First-principles data

We ran PBEsol on CoSbO4 (I-4m2) and found that its volume of the conventional unit cell is 143.3 Å³ and its number of atoms in the cell is 12.
We ran r2SCAN on Ta2Zn4N (P3m1) and found that its volume of the conventional unit cell is 786.2 Å³ and its number of atoms in the cell is 56.